We ran r2SCAN+D3(BJ) on 1T-TaS₂ (P3̄m1) (-0.75% uniaxial deformation along [112̄0]) and found that its cell parameter a is 3.362 Å, its cell parameter along the c axis is 5.930 Å, its ρ_calc is 7.042 g/cc, its average nearest-neighbour interatomic distance is 2.462 Å, its min. S–1NN distance is 2.462 Å and its longest S bond length in the first coordination shell is 2.466 Å. In the lab, unstrained TaS2 (1T, P-3m1) shows a = 3.346, c = 5.859 Å. In the lab, unstrained TaS2 (1s, P-3m1) shows a density of 7.1 g/cm³ (pycnometry). We ran hybrid DFT (HSE06) on Zr₅C₄N (Immm) and found that its average DOS within approximately ±0.4 eV of the Fermi level is 0.128 states/eV per atom. When Ni9SbSn2 (P4/mmm) is calculated with MACE-MPA-0 (machine-learned potential) (remark: without LO-TO splitting), the highest phonon wavenumber at q = 0 (without LO–TO splitting) is 238 cm-1. When Ca₂Co₂SnSi (P2₁/m) (periodic 2/2 multilayer) is calculated with MACE-MPA-0 (machine-learned potential), the bulk modulus is 55 GPa. When AgAu₃In (C2/c) is calculated with DFT (r2SCAN), the Debye temperature from elastic wave velocities is 147.2 K. We ran DFT (r2SCAN) on L12 Ni3Fe (Pm-3m) (+4.5% biaxial strain in the (111) plane, other dimensions held) and found that its average nearest-neighbour interatomic distance is 2.522 Å, its min. Ni–1NN distance is 2.522 Å and its longest Ni bond length in the first coordination shell is 2.596 Å. When Mg₃CuGa₃Ge₂ (P6̄2m) is calculated with DFT (r2SCAN), the G is 33.7 GPa, the E is 87.5 GPa, the Poisson's ratio is 0.30, the ρ_calc is 5.21 g/cc, the bulk modulus is 72.0 GPa and the universal anisotropic index is 0.35. When Ca₁₂Bi₄N₃Se (Im3̄m) is calculated with r2SCAN+rVV10, the D(E_F) with spin-orbit interaction is 0.16 per eV per atom. When Hf5Sn3Ge (P63/mcm) is calculated with DFT (r2SCAN), the L* value is 76, the CIE 1976 a* coordinate is -1, the colour coordinate b* is 4 and the chroma C* is 4. When Sb₂Si₂O₇ (P1̄) is calculated with hybrid DFT (HSE06), the calculated direct gap E_g^dir is 5.15 eV. When Cu₂PSe₃ (Imm2) is calculated with DFT (r2SCAN), the imaginary part of the interband dielectric function at 3 eV is 9.0 and the imaginary part of the interband dielectric function at 5 eV is 5.3. We ran hybrid DFT (HSE06) on Ta₇NbPt₂ (Amm2) and found that its cell volume per atom is 17.4 Å³ per atom. When CsSbTe₂ (R3m) (+3.6% [0001]/[112̄0] shear strain) is calculated with DFT-PBEsol (remark: doubtful), the hole effective mass m_h* harmonically averaged over directions is 1.318 m0. We ran r2SCAN+rVV10 on AlSiAsS (P3m1) and found that its m_e* is 0.56 m0. We ran hybrid DFT (HSE06) on La₃BiO₄Se₃ (Amm2) and found that its calculated direct gap E_g^dir is 2.27 eV, its calculated energy gap including spin-orbit interaction is 1.95 eV and its calculated direct gap E_g,dir with spin-orbit coupling included is 2.09 eV. When Cs2Sn3Br8 (C2/m) is calculated with r2SCAN+rVV10, the formation enthalpy is -1.18 eV atom⁻¹. We ran r2SCAN+rVV10 on Y₆PTe₃S₂ (C2/m) (remark: metallic, and in good metals electrons carry most of the heat) and found that its Pugh ratio (K/G) is 1.64, its longitudinal wave velocity is 5.09 km s⁻¹, its v_t is 2.95 km s⁻¹, its average speed of sound is 3.28 km s⁻¹, its Θ_D is 333 K and its theoretical minimum κ_L is 0.71 W/(m·K). When tetragonal BiOCl(001)/single-layer MoS₂ is calculated with r2SCAN+rVV10 (remark: an idealized interface; this method failed its lab check), the reciprocal of the frozen-ion interface capacitance per unit area is 9.7 m²/F and the ΔEOT (frozen ions) is 3.4 Å. When a Li atom occupying a Sn lattice site in alpha-SnS (at the allowed chemical potentials that minimize its formation energy) is calculated with r2SCAN+rVV10 with HSE06 band edges, the formation energy for E_F in the middle of the band gap is 0.41 eV. When AlPS₂TeSe (P1) (periodic 1/1 multilayer) is calculated with PET-OMAD-S (machine-learned potential), the bulk modulus is 19 GPa. We ran r2SCAN and r2SCAN+rVV10 on Sn(PF₆)F (P1) (remark: signs depend on the cell's orientation) and found that its Pockels coefficient r11 is -6.04 pm/V, its Pockels coefficient r31 is 3.87 pm/V, its Pockels coefficient r13 is 1.10 pm/V, its Pockels coefficient r53 is 0.89 pm/V, its Pockels coefficient r51 is 0.88 pm/V and its Pockels coefficient r33 is -0.83 pm/V. When BiCuPdS₃ (P2₁2₁2₁) is calculated with DFT (r2SCAN), the net spin moment is 0.00 μB/atom. When conduction electrons in CaSb₂F₁₂ (P1̄) is calculated with r2SCAN + SOC, the largest ratio of power factor to scattering time at room temperature is 3.8 ×10¹⁰ W/(m K² s), the largest ratio of power factor to scattering time at 600 K is 10 ×10¹⁰ W/(m K² s) and the largest ratio of power factor to scattering time at 900 K is 16 ×10¹⁰ W/(m K² s). We ran DFT (r2SCAN) on the O 1s XPS peak of Fe₂P₂O₇ (P1̄) (reference: IrO2, in space group 136) and found that its core-level binding energy referenced to the VBM is 532.47 eV, its XPS binding energy shift is 2.47 eV, its initial-state core-level shift is -0.10 eV and its final-state part of the XPS binding energy shift is 2.57 eV.